Computed values

* K<sub>3</sub>AsS<sub>3</sub> (P2<sub>1</sub>3): r2SCAN and r2SCAN+rVV10 static dielectric constant 8
* amorphous (TiO<sub>2</sub>)<sub>0.83</sub>(Ta<sub>2</sub>O<sub>5</sub>)<sub>0.17</sub>: r²SCAN (remark: a learned potential made the glass) static dielectric constant 27.322
* La<sub>2</sub>Pd<sub>3</sub>AgGe<sub>4</sub> (P-4m2), neutral palladium vacancy (4-fold site), pure-element reservoirs, 30-atom supercell: r2SCAN+SOC (remark: doubtful: it includes the strain energy of another functional's geometry) formation energy 1.8 eV
* Ti<sub>2</sub>TaIr, slab model of the (110) surface, thickness ≈ 9 Å: DFT-LDA work function 4.5 eV
* C13H13BrCuN2O2 (P-1): r2SCAN+rVV10 shifted to the HSE06 gap refractive index at long wavelengths 1.96, electronic permittivity 3.83, refractive index at 589 nm 2.14, birefringence at long wavelengths 0.624, birefringence at 589 nm 0.928, onset of direct absorption at 1 per μm 2.60 eV
* Al (Pm-3n): HSE (remark: doubtful: the k-mesh, or the interpolation on it, may be too coarse) density of states within about 0.2 eV of the Fermi level 0.414 states/eV per atom
* Zr<sub>3</sub>PdAu<sub>2</sub>Al<sub>3</sub> (P-62m): r²SCAN colour CIELAB (L*) 77, colour CIELAB (a*) 1, colour CIELAB (b*) -3, colour CIELAB (C*) 3
* Li<sub>2</sub>ThS<sub>3</sub> (C2/m): r²SCAN bulk modulus 40 GPa